Calculated properties

Calculations on BaCa4P2Sb2Sr [I4mm, #107] with SevenNet-l3i5 (machine-learned potential) yield a volume of the conventional unit cell of 758.4 Å³ and a number of formula units Z of 2.